Simulation summary

orthorhombic Ta₃N₅ was studied in r2SCAN with the gap of HSE06, with independent particles, where its largest principal refractive index in the long-wavelength limit equals 2.96 and its WDD single-effective-oscillator energy Eo equals 5.4 eV.

Within r2SCAN, Hf2VAl3 (P63/mmc) is found to have a net spin moment of 0.34 μ_B/atom.

monoclinic CaCuGe₂O₆ (P2₁/c, No. 14) was studied in r2SCAN, where its pressure coefficient of the band gap dE_g/dP equals 15.9 meV/GPa, its calculated dE_g/d ln V equals -1.70 eV, its calculated V(∂Eg^dir/∂V) equals -1.68 eV, its d ln M/d ln V equals -0.09 and its incompressibility K equals 107 GPa.

Within r2SCAN + spin-orbit coupling, tetragonal VNi₄Pt₄ (I4/mmm, No. 139) is found to have a magnetization due to electron spin of 0.26 T.

Within rVV10, orthorhombic VBr₂Cl (Ama2, No. 40) is found to have a calculated bandgap of 0.00 eV.

trigonal Ga₅In₃N₆As₂ (P3m1, No. 156) was studied in PBEsol, where its lowest q = 0 optical phonon frequency ν_opt (minus sign if imaginary) equals 16.47 cm-1.

Within r2SCAN, orthorhombic NdAuAl (Pnma, No. 62) is found to have a shear modulus G of 38.6 GPa, an elastic modulus (E) of 101 GPa, a Poisson's ratio ν of 0.31, a ρ of 9.18 g cm⁻³, an incompressibility K of 88.5 GPa and an AU of 0.52.

Within r2SCAN+rVV10, NiPtS2Br2 (P-3m1) (remark: the magnetic order is undecided) is found to have a net spin moment of 0.11 μ_B/atom.

Within r2SCAN, pyrochlore Y₂Ti₂O₇ is found to have a net spin moment of 0.00 μ_B/atom.

Within r2SCAN, rhombohedral Na₄Sm₃TmS₈ (R-3m, No. 166) is found to have a splitting of the top two valence bands of 0.00 eV.

monoclinic La₃Mn₄AmO₁₂ (Pm, No. 6) was studied in r2SCAN+U, where its m(Am) equals -5.43 μ_B.

Within MACE-MPA-0 (machine-learned potential), tetragonal CdZn₂STe₂ (I-4m2, No. 119) (-1.5% [001] uniaxial strain) (remark: without LO-TO splitting) is found to have a highest Γ-point phonon frequency of 233 cm-1.

tetragonal SrAu₂Sn₂ (I4/mmm, No. 139) was studied in r2SCAN, where its ρλ figure of merit along the worst transport axis equals 21.4 ×10⁻¹⁶ Ω m².

cubic HfNiAgAl (F-43m, No. 216) was studied in LDA, where its atomic volume equals 14.8 Å^3/atom.

PaGeO4F (C2/m) was studied in r2SCAN shifted to the HSE06 gap, where its refractive index in the long-wavelength limit equals 1.84, its electronic contribution to the dielectric constant equals 3.37, its refractive index at 589 nm equals 1.87, its optical birefringence (λ → ∞) equals 0.022, its birefringence at a wavelength of 589 nm equals 0.025 and its Abbe number Vd equals 33.

hexagonal Bi₃(TeO₆)(BO₃) (P6₃, No. 173) was studied in r2SCAN, where its ordinary index of refraction no (E ⊥ c) equals 2.178 and its nc equals 2.181.

rhombohedral Li₃Ni₃IO₈ (R-3m, No. 166) was studied in r2SCAN+U shifted to the HSE06 gap, where its calculated energy difference ΔE (absorption onset minus band gap) equals 0.91 eV, its E_onset (direct absorption, α = 10/μm) equals 5.23 eV, its coefficient of direct absorption for 589 nm light equals 0.00 per μm and its photovoltaic efficiency limit of a 0.5 μm film from direct optical transitions equals 1.6 %.

tetragonal Ba₃Sc₂S₆ (I4/mmm, No. 139) was studied in r2SCAN + spin-orbit coupling, where its intrinsic Seebeck coefficient at 900 K equals 132 uV/K.

Within r2SCAN, tetragonal SrAg₂Ga₂ (I4/mmm, No. 139) is found to have a bulk modulus B of 62 GPa.

Within r2SCAN, Y2Pt3ZnAl4 (P-4m2) is found to have a Fermi-level density of states of 0.58 per eV per atom.

monoclinic ordered Sn₀.₇₅Ge₀.₂₅Se (P2/c, No. 13) was studied in r2SCAN+rVV10, where its Fermi-level DOS projected onto Sn 5s orbitals (per eV per Sn atom) equals 0.002, its Fermi-level DOS projected onto Sn 5p orbitals (per eV per Sn atom) equals 0.005, its Fermi-level DOS projected onto Ge 4s orbitals (per eV per Ge atom) equals 0.001, its Fermi-level DOS projected onto Ge 4p orbitals (per eV per Ge atom) equals 0.005 and its Fermi-level DOS projected onto Se 4p orbitals (per eV per Se atom) equals 0.003.

Within HSEsol, 1T-SiTe2 (P-3m1) (remark: doubtful) is found to have a density of states N(E) averaged over approximately EF ± 0.4 eV of 0.285 states/eV per atom.

tetragonal AgCd₂GaTe₄ (I-42m, No. 121) was studied in optPBE-vdW, where its calculated direct gap Eg,dir equals 0.283 eV.

Within r2SCAN, LiZnPdF6 (P42nm) is found to have a net spin moment of 0.11 μ_B/atom.

Within r2SCAN+rVV10, tetragonal CaSbS₂F (P4/nmm, No. 129) is found to have an atomic volume of 20.2 Å^3/atom.

monoclinic Na₂ScCrSe₄ (P2/m, No. 10) (spin-parallel state) was studied in AM05, where its atomic volume equals 21.8 Å^3/atom.

TlGaP2S7 (C2) was studied in r2SCAN, where its formation energy relative to the convex hull equals 38 meV per atom, its atomisation energy per atom equals 3.38 eV per atom, its ρ equals 3.52 g cm⁻³ and its formation energy per atom including spin-orbit coupling equals -0.418 eV per atom.

orthorhombic Y₃RuCu (Pmmn, No. 59) was studied in r2SCAN, where its Im ε_inter at ħω = 3 eV equals 12 and its Im ε_inter at ħω = 5 eV equals 5.2.

rutile VO2 (P42/mnm) was studied in PBEsol, where its density of states N(E) averaged over approximately EF ± 0.4 eV equals 0.548 states/eV per atom, its spin polarisation in the vicinity of the Fermi level equals 69.06 % and its largest local magnetic moment (spin contribution) equals 1.015 μ_B.

Within r2SCAN+U, orthorhombic In₂VO₅ (Pna2₁, No. 33) is found to have an elastic modulus c11 of 258 GPa, an elastic modulus c12 of 117 GPa, an elastic modulus c13 of 138 GPa, an elastic modulus c22 of 269 GPa, an elastic modulus c23 of 152 GPa and an elastic modulus c33 of 348 GPa.

A Si_{Hf}-Si_{Hf} pair in hafnon (HfSiO₄) was studied in r2SCAN (remark: some electrons of Si_Hf–Si_Hf(-4) may be the host's own; Si_Hf–Si_Hf(-4) may not be converged), where its complex binding energy (isolated defects minus complex) for Si_{Hf}′′ + Si_{Hf}′′ ⇌ (Si_{Hf}–Si_{Hf})′′′′ equals 0.78 eV.

Within r2SCAN with HSE06 band edges, the point defect V_{Te} in monoclinic Cu₂Al₂TeSe₃ (C2, No. 5) is found to have a PL band width W(300 K) for hole capture by the +1 state of 0.13 eV.